Computed values

formula; symmetry; system; functional; tensile surface stress averaged over directions [N/m]
MgZnSe2; #31; (010) surface, terminated by ZnSe over MgSe; r2SCAN+rVV10; 0.1
NiAuIn2; P-3m1; (0001) surface, ending in half a plane of Au over In; r²SCAN; 0.1
FeC6H2O4N2·2H2O; P-1; (100) surface, ending in H (out of H2O) over HO (out of H2O) and O; r2SCAN+rVV10; 0.2
Mn3Co; #71; (112) surface, terminated by Mn3Co over Mn3Co; r²SCAN; 1.0
ThZn4; #139; (101) surface, terminated by Zn over Zn and Th; r²SCAN; 1.8
WMnB; #62; (210) surface, terminated by B over W; r²SCAN; 1.8
SrLaGaS4; P21/m; (001) surface, ending in Sr over S; r2SCAN+rVV10; 0.1
Sc6FeAs2; #189; (10-10) surface, terminated by Sc over As; r²SCAN; 0.2
LaIrIn2; #63; (100) surface, terminated by LaIrIn2 over LaIrIn2; r²SCAN; 1.7
CuZn2InSe4; #121; (001) surface, terminated by a half-occupied layer of Zn over 2 Se; r²SCAN; -0.1
NbRh2; #65; (010) surface, terminated by a half-occupied layer of Rh over Nb; r²SCAN; 2.9
C11b molybdenum disilicide; -; (110) surface, terminated by MoSi2 over MoSi2; r²SCAN; 2.3
C15 ScIr2; #227; (100) surface, terminated by a half-occupied layer of Sc over 2 Ir; r²SCAN; 2.1
La3TlC; #221; (110) surface, terminated by a half-occupied layer of La over LaTlC; r²SCAN; 1.1
Ca5Ga2Sb6; Pbam; (100) surface, ending in Ca (out of CaGa) over Ga (out of CaGa) and Sb; r2SCAN+rVV10; 0.1
MgCdS2; #115; (114) surface, terminated by MgCdS2 over MgCdS2; r²SCAN; 0.0
BaPt2Ga2; #14; (110) surface, terminated by Ba over BaGa; r²SCAN; 0.1
Mo6Co7 mu phase; -; (01-12) surface, terminated by Mo2Co2 over Co; r²SCAN; 2.0
BaPd2Sb2; #129; (101) surface, terminated by a half-occupied layer of Ba over PdSb; r²SCAN; 0.8
TlMo6O17; P-3m1; (0001) surface, ending in half a plane of Tl over O; r²SCAN; 0.1
WMo2Al; #40; (010) surface, terminated by a half-occupied layer of Al over WMo; r²SCAN; 3.4
CaPd2Ge2; #139; (001) surface, terminated by a half-occupied layer of Ca over Ge; r²SCAN; 0.2
Mn3Ta2S8; #55; (110) surface, terminated by Mn over S, S and Ta; r²SCAN; 0.0
Rb2KNiF6; I4/mmm; (101) surface, ending in half a plane of K over Rb; r2SCAN+U; 0.5
VAu5; #65; (110) surface, terminated by a half-occupied layer of Au over Au and Au; r²SCAN; 1.4
La2W2Si2C; #12; (20-1) surface, terminated by a half-occupied layer of C over La; r²SCAN; 0.4
W2B (ditungsten boride); #140; (101) surface, terminated by W over B; r²SCAN; 4.3
Fe4Pt; I4/m; (100) surface, ending in Fe over Fe and Pt; r²SCAN; 2.8
Ba2MgB2S6; #12; (001) surface, terminated by Ba over 2 S; r²SCAN; 0.2
In4AsP3; #215; (100) surface, terminated by a half-occupied layer of P over 2 In; r2SCAN+rVV10; 1.1
Sr2SnSbAs; #11; (10-1) surface, terminated by As over Sr; r2SCAN+rVV10; 0.6
La4Mg7Ge6; #12; (001) surface, terminated by a half-occupied layer of Mg over LaMg; r²SCAN; 1.1